DFT results

r2SCANh predicts that NbYCa2O6 (No. 146) has a magnetic moment of 0.00 μB/formula unit.